Simulation summary

r²SCAN+rVV10 run on Cu3TaTe4 (110) [P-43m] grown on HfO2 (110) [Fm-3m] finished: minimum distance across the interface d_min = 2.00 Å
r²SCAN+rVV10 run on W (100) [Im-3m] grown on PbClF (001) [P4/nmm] finished: minimum distance across the interface d_min = 2.46 Å, interfacial dipole shift = -0.76 eV
r²SCAN+rVV10 run on Fm-3m Pt(100) on Fm-3m RbI(100) finished: minimum distance across the interface d_min = 2.70 Å, interfacial dipole shift = 2.76 eV
r²SCAN+rVV10 run on W (110) [Im-3m] grown on MoO3 (100) [Pnma] finished: minimum distance across the interface d_min = 1.88 Å, interfacial dipole shift = -1.52 eV
r²SCAN+rVV10 run on LaPd3 (111) [Pm-3m] grown on CaPtF6 (01-12) [R-3] finished: minimum distance across the interface d_min = 2.23 Å, interfacial dipole shift = -1.64 eV
r²SCAN+rVV10 run on NbAs (001) [I41md] grown on TaRu (101) [P4/mmm] finished: minimum distance across the interface d_min = 2.64 Å
r²SCAN+rVV10 run on Fm-3m Ag(100) on P-3m1 Rb2PtC2(10-10) finished: minimum distance across the interface d_min = 3.29 Å, interfacial dipole shift = 2.47 eV
r²SCAN+rVV10 run on Cu3TaSe4 (110) [P-43m] grown on LaAlO3 (10-14) [R-3c] finished: minimum distance across the interface d_min = 1.94 Å
r²SCAN+rVV10 run on R-3m Bi(0001) on R3m InSe(0001) finished: minimum distance across the interface d_min = 3.52 Å, interfacial dipole shift = -0.181 eV
r²SCAN+rVV10 run on Ba2BiSbO6 (01-12) [R-3] grown on NbFeSb (100) [F-43m], coincidence cell 3 finished: minimum distance across the interface d_min = 1.80 Å
r²SCAN+rVV10 run on Ta (110) [Im-3m] grown on Si3Ge (112) [P-4m2] [diamond structure (110)] finished: minimum distance across the interface d_min = 2.46 Å, interfacial dipole shift = 0.12 eV
r²SCAN+rVV10 run on MoGe2 (100) [Pnma] grown on CdS (10-10) [P63mc] finished: minimum distance across the interface d_min = 2.39 Å, interfacial dipole shift = 0.19 eV
r²SCAN+rVV10 run on LaNi2 (100) [Fd-3m] grown on HfO2 (100) [Pca21] finished: minimum distance across the interface d_min = 2.01 Å, interfacial dipole shift = -1.24 eV
r²SCAN+rVV10 run on I4/mcm Hf2Ge(211) on Fm-3m RbF(100) finished: minimum distance across the interface d_min = 2.02 Å, interfacial dipole shift = 3.87 eV
r²SCAN+rVV10 run on TiN (100) [Fm-3m] grown on MgO (100) [Fm-3m], coincidence cell 2 finished: minimum distance across the interface d_min = 2.70 Å, interfacial dipole shift = 0.392 eV
r²SCAN+rVV10 run on Ti (0001) [P63/mmc] grown on NiSb (0001) [P63/mmc], coincidence cell 2 finished: minimum distance across the interface d_min = 2.35 Å, contact potential across the interface = 0.0206 eV